First-principles data

According to PET-OMat-S (machine-learned potential), NaAgZnSnS4 (No. 82) has a G_VRH of 12.78 GPa, a polycrystalline Young's modulus (Hill) of 34.97 GPa, a frequency of the highest optical mode at Γ in the computed cell of 321.3 cm-1, a ΔH_mix relative to Ag2ZnSnS4 (I-42m) and Na2ZnSnS4 (I-42m) of -0.347 meV/atom and a Voigt-Reuss-Hill Poisson ratio ν_VRH of 0.368.

According to PET-OMat-S (machine-learned potential), iron(III) phosphide (No. 12) has a G_VRH of 72.06 GPa, a polycrystalline Young's modulus (Hill) of 192.3 GPa, a Voigt-Reuss-Hill Poisson ratio ν_VRH of 0.334, a longitudinal wave speed c_L in a polycrystal of 6.807 km s⁻¹, an aggregate shear-wave velocity V_S of 3.396 km s⁻¹ and an elastic-constant Debye temperature T_D of 502.1 K.

According to MACE-MPA-0 (machine-learned potential), MgZn5Te6 (P3m1) has a G_VRH of 18.96 GPa, a polycrystalline Young's modulus (Hill) of 49.77 GPa, a C11 of 71.56 GPa, a C12 of 34.46 GPa, a C13 of 25.99 GPa and a C33 of 82.22 GPa.

According to PET-MAD-S 1.6 (machine-learned potential), Au3Cu2Ag (No. 12) has a G_VRH of 29.17 GPa, a polycrystalline Young's modulus (Hill) of 80.99 GPa, a frequency of the highest optical mode at Γ in the computed cell of 179.3 cm-1, a Voigt-Reuss-Hill Poisson ratio ν_VRH of 0.388, a longitudinal wave speed c_L in a polycrystal of 3.310 km s⁻¹ and an aggregate shear-wave velocity V_S of 1.414 km s⁻¹.